{"formula": "KCuTiSe₃", "sg": "No. 11", "xc": "r²SCAN shifted to the HSE06 gap", "static index of refraction (electronic only)": 3.08, "ε∞": 9.50, "real part of the complex refractive index at 589 nm": 3.23, "long-wavelength Δn": 0.828, "refractive-index anisotropy at 589 nm": 0.749, "absorption threshold for vertical transitions at α = 1 μm⁻¹ [eV]": 0.89}
{"formula": "MgV₂Rh₃", "sg": "No. 123", "xc": "DFT (r2SCAN)", "density of electronic states at εF [per eV per atom]": 0.66}
{"formula": "TiNiPt₂Al₂", "sg": "No. 38", "xc": "DFT (PBEsol)", "density of states N(E) averaged over approximately EF ± 0.4 eV [states/eV per atom]": 0.685}
{"formula": "Rb₃FeS₃", "sg": "No. 14", "case": "at 300 K", "xc": "r²SCAN+rVV10", "cutoff frequency for 50% of the phonon heat transport [cm⁻¹]": 25, "cutoff frequency for 90% of the phonon heat transport [cm⁻¹]": 92}
{"formula": "MnAl2O4", "sg": "Imma", "xc": "r²SCAN+U", "single-axis rms displacement u_rms (Mn, 298 K) [Å]": 0.068, "single-axis rms displacement u_rms (Al, 298 K) [Å]": 0.060, "single-axis rms displacement u_rms (O, 298 K) [Å]": 0.065}
{"formula": "YO(NO₃) (yttrium oxide nitrate)", "sg": "No. 54", "xc": "r²SCAN+rVV10 shifted to the HSE06 gap", "static index of refraction (electronic only)": 1.84, "ε∞": 3.38, "real part of the complex refractive index at 589 nm": 1.87, "long-wavelength Δn": 0.143, "refractive-index anisotropy at 589 nm": 0.158, "reciprocal dispersive power": 38}
{"formula": "Th6Mn23-type Yb₆Fe₂₃", "xc": "DFT (r2SCAN)", "Yb 5d projected DOS at the Fermi level (states/eV per Yb atom)": 0.55, "Yb 4f projected DOS at the Fermi level (states/eV per Yb atom)": 2.81, "Fe 3d projected DOS at the Fermi level (states/eV per Fe atom)": 0.55}
{"formula": "CdIr2Se4", "sg": "Fd-3m", "xc": "DFT (r2SCAN)", "bulk elastic modulus [GPa]": 100}
{"formula": "VWO₄", "sg": "No. 65", "xc": "DFT (r2SCAN)", "heat of formation [eV per atom]": -2.40}
{"formula": "LaBiMn₂O₆", "sg": "No. 26", "xc": "r²SCAN+U", "effective density of states at the valence band edge at room temperature [cm^-3]": 1.4e+20, "energy separation to the next valence band of the same spin [eV]": 0.50, "absolute VBM↑–VBM↓ separation [eV]": 1.29}
{"formula": "Mg₅Zr", "sg": "No. 2", "xc": "DFT (r2SCAN)", "λ_dip (reflectance) [nm]": 560, "R_min at the reflectivity dip [%]": 63}
{"formula": "Al₂B₂AsBi₃", "sg": "No. 5", "xc": "DFT (PBEsol)", "volume [A^3/atom]": 23.4}
{"formula": "LiGaP2Se6", "sg": "P-31c", "xc": "DFT (r2SCAN)", "Eg (r2SCAN, no SOC) [eV]": 1.34}
{"formula": "Ca₂Zn₂Ga", "sg": "No. 15", "xc": "DFT (r2SCAN)", "Ca 3d projected DOS at the Fermi level (states/eV per Ca atom)": 0.37, "Zn 3d projected DOS at the Fermi level (states/eV per Zn atom)": 0.006, "Ga 4s projected DOS at the Fermi level (states/eV per Ga atom)": 0.026, "Ga 4p projected DOS at the Fermi level (states/eV per Ga atom)": 0.36}
{"formula": "Eu4AsS3", "sg": "I4/mmm", "xc": "r²SCAN+rVV10", "heat of formation [eV per atom]": -2.25}
{"formula": "CaIn₂O₄ (calcium indium oxide)", "sg": "No. 227", "case": "Oᵢ center", "xc": "r²SCAN with HSE06 band edges", "zero-phonon line (ZPL) for electron capture at q = +1 [eV]": 2.67}
{"formula": "Cs4CdGe2O7", "sg": "P-1", "xc": "hybrid DFT (HSE06)", "calculated band-gap energy [eV]": 3.72}
{"formula": "Cs2ZrF6", "sg": "P-3m1", "xc": "DFT (r2SCAN)", "first-order pressure coefficient of the electronic gap [meV/GPa]": 4.6, "calculated volume deformation potential of the band gap aV [eV]": -0.11, "calculated dE_g^dir/d ln V [eV]": -0.27, "incompressibility K [GPa]": 24.4}
{"formula": "diamond(111)/YC₂ interface", "xc": "r²SCAN with HSE06 band edges", "remark": "this method failed its lab check", "ΦBn [eV]": 4.15, "ΦBp [eV]": 1.15}
{"formula": "Ba₃RhC₃N₃", "sg": "No. 176", "case": "at 8 GPa", "xc": "DFT (r2SCAN)", "effective mass of electrons [m_0]": 0.72}
{"formula": "Tl₄PbBr₆", "sg": "No. 167", "xc": "r²SCAN+rVV10", "principal EFG component Vzz at the Pb site [×10²¹ V/m²]": -0.95, "lead electric field gradient (EFG) asymmetry parameter": 0.00, "principal EFG component Vzz at the Br site [×10²¹ V/m²]": 8.10, "bromine electric field gradient (EFG) asymmetry parameter": 0.49, "magnitude of e²qQ/h at the Br site [MHz]": 60.5, "max. NQR freq. (Br) [MHz]": 31.4}
{"formula": "Mg₂PdPt", "sg": "No. 139", "xc": "DFT (r2SCAN)", "elastic tensor component C11 [GPa]": 187, "elastic tensor component C12 [GPa]": 71.9, "elastic tensor component C13 [GPa]": 108, "elastic tensor component C33 [GPa]": 136, "elastic tensor component C44 [GPa]": 77.3, "elastic tensor component C66 [GPa]": 59.5}
{"formula": "Co₈Fe₄Si₃Ge", "sg": "No. 221", "xc": "WC", "density of states N(E) averaged over approximately EF ± 0.4 eV [states/eV per atom]": 1.153, "spin polarization near the Fermi level [%]": -66.29, "maximum local spin moment [μ_B]": 2.731}
{"formula": "RbGdMnO₃", "sg": "No. 63", "xc": "r²SCAN+U shifted to the HSE06 gap", "real part of the refractive index for E ∥ a at 589 nm": 1.94, "refractive index at 589 nm for light polarized along b": 1.83, "c-axis refractive index at 589 nm": 1.93}